Simulation summary

formula	space group	method	result
SrPtAs	P213	r²SCAN+rVV10, harmonic	highest phonon by r2SCAN with dispersion forces 254 cm⁻¹; vibrational entropy at 298 K by r2SCAN with dispersion forces 123.3 J/(mol K); frequency of the most imaginary phonon by r2SCAN with dispersion forces (negative, or 0 if there is none) 0 cm⁻¹; root-mean-square displacement of Pt along one axis at 0 K by r2SCAN with dispersion forces 0.03521 Å; mean force constant of Pt by r2SCAN 143 N/m; root-mean-square displacement of Pt along one axis at 298 K by r2SCAN 0.100 Å
SrPdPtAs2	P21/c	r²SCAN+rVV10, harmonic	highest phonon by r2SCAN with dispersion forces 232 cm⁻¹; vibrational entropy at 298 K by r2SCAN with dispersion forces 202.5 J/(mol K); frequency of the most imaginary phonon by r2SCAN with dispersion forces (negative, or 0 if there is none) 0 cm⁻¹; root-mean-square displacement of Pt along one axis at 0 K by r2SCAN with dispersion forces 0.03573 Å; mean force constant of Pt by r2SCAN 96 N/m; root-mean-square displacement of Pt along one axis at 298 K by r2SCAN 0.099 Å
ordered InAs0.5P0.5	P-4m2	r²SCAN+rVV10, harmonic	highest phonon by r2SCAN with dispersion forces 329 cm⁻¹; vibrational entropy at 298 K by r2SCAN with dispersion forces 70.0 J/(mol K); frequency of the most imaginary phonon by r2SCAN with dispersion forces (negative, or 0 if there is none) 0 cm⁻¹; root-mean-square displacement of In along one axis at 0 K by r2SCAN 0.0413 Å; mean force constant of In by r2SCAN 137 N/m; root-mean-square displacement of In along one axis at 298 K by r2SCAN with dispersion forces 0.1066 Å